DFT (r2SCAN) gives the Re-Co-Ga compound ReCoGa$_{4}$ [F222, #22] a density of 10.53 g/cm³ and a cohesive energy of 4.02 eV/atom. LDA (VWN) gives the Pt-Cu compound PtCu [P$\bar{6}$m2, #187] a mean Fermi velocity of 7.314 10⁵ m/s, a Drude plasma energy (mean over directions) of 6.956 eV, a Drude plasma energy (in the basal plane) of 7.682 eV, a Drude plasma energy (along c) of 5.209 eV, a resistivity times mean free path, ρλ (mean over directions) of 8.024 10⁻¹⁶ Ω m² and a resistivity times mean free path, ρλ (in the basal plane) of 6.820 10⁻¹⁶ Ω m². DFT (r2SCAN) gives the Zr-Ga-Al-Sn compound Zr$_{2}$GaAl$_{2}$Sn [Pmma, #51] a shear modulus of 62 GPa and a Young's modulus of 155 GPa. Experiment gives Pt2Si (I4/mmm) a formation enthalpy of -213 kJ/mol (298 K). DFT (PBEsol) gives Pt2Si [I4/mmm] a formation energy of -0.75 eV/atom. DFT (PBEsol) gives the (10$\bar{1}$0) surface of tin carbide [P6$_{3}$mc, #186] (hydrogen-terminated film, 9.2 Å thick) a surface electron affinity of 2.75 eV. LAK gives yttrium hexaboride [Pm$\bar{3}$m, #221] a density of states within about 0.2 eV of the Fermi level of 0.117 states/eV per atom. DFT (PBEsol) gives YMg2 [I4/mmm] a density of 3.01 g/cm³ and a states at Fermi level of 0.94 per eV per atom. r²SCAN+rVV10 predicts that lithium cobalt selenide (LiCoSe$_{2}$) [P$\bar{3}$m1, #164] has a magnetic moment of 0.00 μB/atom. AMSET (r²SCAN's bands fitted to HSE06's, with spin-orbit coupling) gives cesium niobium chloride (Cs$_{3}$Nb$_{2}$Cl$_{15}$) [P$\bar{1}$, #2] (temperature: 300, bands: hse06, carriers: holes, doping: 19) a Seebeck coefficient with 10¹⁹ holes per cm³ at 300 K by AMSET of 504 μV/K. DFT (r2SCAN) gives MnBO3 [R-3] a formation energy of -2.31 eV/atom. r²SCAN+rVV10 gives silver bismuth tetraiodide [Imma, #74] a volume of 38.0 Å³/atom. PBEsol+DMFT at 600 K, paramagnetic predicts that manganese oxide (Mn$_{5}$O$_{8}$) [R$\bar{3}$, #148] (double counting: following, kelvin: 600) has a gap of the paramagnet by DMFT of 1.5 eV, a paramagnet's largest lasting local moment along one axis by DMFT of 3.9 μB and a largest instantaneous local moment along one axis by DMFT of 4.00 μB. DFT (r2SCAN) gives barium lanthanum niobium oxide (Ba$_{2}$LaNbO$_{6}$) [C2/m, #12] (remark: without LO-TO splitting) a highest zone-center phonon of 763 cm-1. VASP (PBEsol) gives Be-doped (10^19.15 cm⁻³) GaP alloyed with 37% GaAs and grown at 850 °C with an anion share of 0.7 a log10 of the holes per cm³ of 19.15, an acceptor level of 0.0322 eV and a supersaturation of -0.551 eV. hybrid DFT (HSE06) predicts that tetrarooseveltite (bismuth(III) arsenate) has a calculated band gap of 4.41 eV. PET-OMAD, anharmonic (SCPH), at 300 K, on a structure that the potential relaxed and DFT didn't gives the Ba-Sr-Pd compound BaSrPd [P2$_{1}$3, #198] (temperature: 300) a volume at 300 K by SCPH in a learned potential of 36.92 Å³ per atom. r²SCAN+rVV10 predicts that neodymium antimonide (Nd$_{2}$Sb) [I4/mmm, #139] has a density of 7.46 g/cm³ and an energy above competing phases of -3 meV/atom. DFT (r2SCAN) gives La2Sn2O7 [Fd-3m] a static dielectric constant of 16.7. DFT (r2SCAN) predicts that sodium actinium rhenium oxide (NaAc$_{2}$ReO$_{6}$) [Fm$\bar{3}$m, #225] has a magnetic moment of 0.20 μB/atom. r²SCAN+U gives mercury iron fluoride (Hg$_{3}$FeF$_{6}$) [R32, #155] a density of 7.04 g/cm³ and an energy above competing phases of 156 meV/atom. SevenNet-l3i5 (machine-learned potential) predicts that osmium [P6$_{3}$/mmc, #194] has a lowest optical phonon at the zone centre (negative if imaginary) of 118.2 cm⁻¹. DFT (r2SCAN) predicts that titanium copper carbide (Ti$_{3}$CuC$_{2}$) [P$\bar{3}$m1, #164] has a density of 5.34 g/cm³, an energy above competing phases of 77 meV/atom, a cohesive energy of 6.21 eV/atom and a states at Fermi level of 0.56 per eV per atom. r²SCAN, from the Fermi surface predicts that lanthanum thorium palladium phosphide (LaThPd$_{2}$P$_{2}$) [P$\bar{3}$m1, #164] has a mean plasma frequency of 2.40 eV. DFT (LDA) gives Nowotny–Juza lithium zinc phosphide a formation energy of -0.58 eV/atom.